Simulation summary

Within r2SCAN, CaNb4O8 [Cm] is found to have a C44 of 98.1 GPa, a C55 of 108 GPa, a C66 of 101 GPa, a C15 of -30.2 GPa, a C25 of -11.6 GPa and a C35 of -27.5 GPa.
Within r2SCAN, Na₂H₄Te₂O₇ [P1̄] is found to have a C24 of 1.6 GPa, a C25 of 4.8 GPa, a C26 of -0.6 GPa, a C34 of -5.2 GPa, a C35 of 7.1 GPa and a C36 of -1.6 GPa.
La₄Zr₃O₁₂ [P1] was studied in r2SCAN, where its C45 equals -1.0 GPa, its C46 equals 1.4 GPa and its C56 equals 3.0 GPa.
La₄InSi₃ [Pmm2] was studied in r2SCAN, where its C11 equals 110 GPa, its C12 equals 42.7 GPa, its C13 equals 33.4 GPa, its C22 equals 106 GPa, its C23 equals 44.3 GPa and its C33 equals 116 GPa.
BaCo2GeP [I4mm] was studied in r2SCAN, where its C11 equals 171 GPa, its C12 equals 46.1 GPa, its C13 equals 58.9 GPa, its C33 equals 115 GPa, its C44 equals 54.3 GPa and its C66 equals 74.5 GPa.
Within r2SCAN, Sc₅SeS₄ [Immm] is found to have a C11 of 174 GPa, a C12 of 31.5 GPa, a C13 of 102 GPa, a C22 of 242 GPa, a C23 of 32.1 GPa and a C33 of 175 GPa.
C₁₀H₈CoN₁₄ [C2/c] was studied in r²SCAN+rVV10, where its C46 equals -3.3 GPa.
LaRuGeSi₂ [I4mm] was studied in r2SCAN, where its C11 equals 189 GPa, its C12 equals 74.3 GPa, its C13 equals 78.1 GPa, its C33 equals 198 GPa, its C44 equals 59.4 GPa and its C66 equals 66.1 GPa.
CoGeTeO₆ [P3̄1c] was studied in r²SCAN+U, where its C11 equals 339 GPa, its C12 equals 158 GPa, its C13 equals 76.2 GPa, its C33 equals 186 GPa, its C44 equals 56.6 GPa and its C15 equals -6.8 GPa.
Ba₃InGaSn₂ [Imm2] was studied in r2SCAN, where its C44 equals 16.2 GPa, its C55 equals 16.3 GPa and its C66 equals 28.8 GPa.
Within r²SCAN+U, BaMoO₃ [C222₁] is found to have a C44 of 45.2 GPa, a C55 of 40.1 GPa and a C66 of 57.8 GPa.
Ba2ScTeO6 [Fm-3m] was studied in r2SCAN, where its C11 equals 260 GPa, its C12 equals 84.0 GPa and its C44 equals 89.1 GPa.